Calculated properties

1. Zr2VAl3 (space group P63/mmc): r²SCAN magnitude of the spin polarization at the Fermi level 53 %, FM stabilisation energy against the most favourable competing order 185 meV per magnetic atom